Calculated properties

Crystal	Space group	Case	Functional	Remark	Result	lab value
amorphous C42Si42N16 at 2.716 g/cm³	-	-	r²SCAN+rVV10	a learned potential made the glass; this method failed its lab check; its conductivities tend to be low	κ_AF(600 K) 1.53 W/m-K	-
PrBi2O4Cl	P4/mmm, No. 123	-	r2SCAN	-	average on-site force constant of Pr 208 N/m; average on-site force constant of Bi 200 N/m; average on-site force constant of O 146 N/m; average on-site force constant of Cl 26 N/m	-
scandium vanadium aluminum oxide Sc2VAlO6	R3, No. 146	Si_Al, 1/4 substitution	HSE06	doubtful: the run may have ended in a false, metastable or unconverged electronic or spin state	substitution energy E_sub 2.28 eV	-
amorphous ZrSiO4	-	Fe on Si's site, mean over sites	HSE06	this method failed its lab check; a learned potential made the glass	U_eff = E(q+1) + E(q−1) − 2E(q) at q = -1 2.23 eV	-
wurtzite GaN	-	O_N–N_i pair	HSE06	O_N–N_i(-2) has rearranged away from the named sites	total magnetic moment in charge state -2 0 Bohr magnetons	-
Pd8Sb3	R-3c	-	r2SCAN	-	plasma frequency ω_p 2.46 eV; RMS Fermi velocity 3.30 ×10⁵ m/s; electrical resistivity times electron MFP 28.9 ×10⁻¹⁶ Ω m²; minimum unscreened plasma frequency 2.33 eV; maximum plasma frequency 2.52 eV; ρ_0λ along the best axis 27.9 ×10⁻¹⁶ Ω m²	-
Hf3Mo3AsP2	P-62m, No. 189	-	r2SCAN	-	absorptive part of the interband relative permittivity at 3 eV 20; absorptive part of the interband relative permittivity at 5 eV 10	-
ordered Sr0.5Ca0.5S3	C2, No. 5	holes in the valence band	r²SCAN with spin–orbit coupling	-	thermoelectric power (TEP) at 900 K with doping of 1e+18 per cubic centimetre 609 uV/K; thermoelectric power (TEP) at 900 K with doping of 1e+19 per cubic centimetre 414 uV/K; thermoelectric power (TEP) at 900 K with doping of 1e+20 per cubic centimetre 223 uV/K; thermoelectric power (TEP) at 900 K with doping of 1e+21 per cubic centimetre 78 uV/K	-
C9H8BrNO2	P-1	-	r²SCAN+rVV10	-	C 2p electron count per atom (filled states) 2.8; occupied C 2p band center relative to the valence band maximum -4.68 eV; H 1s electron count per atom (filled states) 0.7; occupied H 1s band center relative to the valence band maximum -5.31 eV; O 2p electron count per atom (filled states) 4.4; occupied O 2p band center relative to the valence band maximum -3.52 eV	-
Ga7N2P5	I-4m2	+1.5% uniaxial strain along [001]	PBEsol	doubtful: the gap is so narrow that the bands may be inverted	effective mass of electrons 0.07 mₑ	-
erbium cadmium sulfide Er2CdS4	Fd-3m, No. 227	-	revPBE	4f levels left out	computed band-gap energy 1.23 eV	optical gap 1.8 eV (spinel, approximate, optical absorption)
MgIrCuZn	Pmmm	-	r2SCAN	-	average Bader volume per Mg atom 5.0 Å^3; average Bader volume per Ir atom 22.6 Å^3; average Bader volume per Cu atom 14.3 Å^3; average Bader volume per Zn atom 13.1 Å^3	-
intermetallic NbCoAl5	P4/mmm, No. 123	-	r2SCAN	-	formation energy per atom -0.37 eV per atom	-
TiSiC2	P3m1, No. 156	P = 3 GPa	DSH	-	computed lowest direct bandgap 1.909 eV	-
ordered YIn2.5Ga0.5	Pbam, No. 55	-	r2SCAN	metallic, and in good metals electrons carry most of the heat	K/μ 2.08; longitudinal speed of sound 3.77 km/s; transverse sound velocity 2.04 km/s; v_m 2.27 km/s; Debye temp. 236 K; glass limit of κ_lat 0.53 W/m-K	-
intermetallic V3Mn4Co	P4/mmm, No. 123	-	r2SCAN	-	absorptive part of the interband relative permittivity at 0.5 eV 70; absorptive part of the interband relative permittivity at 0.75 eV 49; absorptive part of the interband relative permittivity at 1 eV 26; absorptive part of the interband relative permittivity at 1.25 eV 21; absorptive part of the interband relative permittivity at 1.5 eV 23; absorptive part of the interband relative permittivity at 2 eV 19	-
barium bismuth phosphide Ba6BiP3	P2_1/m, No. 11	-	r²SCAN with spin–orbit coupling	The undoped crystal's own electrons and holes change the coefficient by 10 μV/K or more up to 10¹⁸ per cm³ at 600 K and up to 10¹⁹ at 900 K, and the second set's often at heavier doping and lower temperature too. Those values hang on the gap, and on giving electrons and holes the same relaxation time. r2SCAN usually makes a gap too narrow. HSE06 gives these bands a gap of 0.78 eV	undoped σ/τ along the least conducting axis at 300 K 1.1e-05 ×10¹⁸ per Ω m s; undoped σ/τ along the least conducting axis at 600 K 0.0051 ×10¹⁸ per Ω m s; undoped σ/τ along the least conducting axis at 900 K 0.045 ×10¹⁸ per Ω m s	-
ordered GaAs0.25P0.75	I-42m, No. 121	-	HSE06	-	computed band-gap energy 2.08 eV	GaAs0.25P0.75 (alloy, F-43m): band gap 2.12 eV (300 K, indirect, single-crystal epitaxial film, optical measurement)
K2NiIO6	C2/m	-	r2SCAN	-	unsigned on-site spin magnetic moment (Ni, w/ SOC) 0.81 Bohr magnetons	-
Ag2BeSiS4	I-4, No. 82	-	r2SCAN	signs depend on the cell's orientation	electro-optic tensor element r41 -2.14 pm/V; electro-optic tensor element r63 -1.94 pm/V; electro-optic tensor element r13 -0.51 pm/V; electro-optic tensor element r51 -0.27 pm/V	-
yttrium nickel germanide YNiGe	Pnma, No. 62	(100) slab, terminated by Y over NiGe	r2SCAN	-	surface energy γ 1.64 J/m²	-
Zr5Ge3N(0001)	P6_3/mcm, No. 193	terminated by N (out of Zr2N) over Zr3Ge3	r2SCAN	-	workfunction 4.30 eV	-
Mg2Cd2S3Se	Pmm2	-	WC	-	computed band-gap energy 1.77 eV	-
ordered Ga0.5In0.5Se	R3m, No. 160	-	vdW-DF-cx	-	formation energy per atom -0.46 eV per atom	-
Pd3GaSn	P21/m	-	r2SCAN	-	average Bader volume per Pd atom 17.4 Å^3; average Bader volume per Ga atom 11.9 Å^3; average Bader volume per Sn atom 17.4 Å^3	-
W3O7F	Cmmm, No. 65	-	r²SCAN+U	-	W 5d electron count per atom (filled states) 3.2; occupied W 5d band center relative to the Fermi level -6.00 eV; O 2p electron count per atom (filled states) 4.9; occupied O 2p band center relative to the Fermi level -5.71 eV; F 2p electron count per atom (filled states) 5.6; occupied F 2p band center relative to the Fermi level -6.90 eV	-
barium calcium magnesium arsenide BaCaMgAs2	Cmc2_1, No. 36	-	r2SCAN	-	refractive index n_a (E ∥ a) 2.844; n (E ∥ b) 2.861; refractive index for light polarized along the c axis 2.827	-
orthorhombic TiSi(001)/rhombohedral Bi2Te2Se(0001)	-	-	r²SCAN+rVV10	-	shortest nearest-neighbour distance across the interface 2.75 Å; interface dipole -0.240 eV	-
zircon-type NbBO4(110)/trigonal SrSb2O6(11-20) interface	-	-	r²SCAN+rVV10 with HSE06 band edges	-	band offset VBM(NbBO4) − VBM(SrSb2O6) 0.731 eV; band offset CBM(NbBO4) − CBM(SrSb2O6) 0.179 eV	-
Ga4Al3In3P4Sb6	Cm, No. 8	P = 6 GPa	HSE06	-	computed lowest direct bandgap 0.846 eV	-
Mg2RuIn	P63/mmc	-	MACE-MPA-0 (machine-learned potential)	-	frequency of the lowest Γ-point optical mode (negative values denote imaginary frequencies) 59.20 cm⁻¹	-
sodium vanadium oxide Na7VO6	Pna2_1, No. 33	(001) slab	r2SCAN	may be polar	surface energy γ 0.49 J/m²	-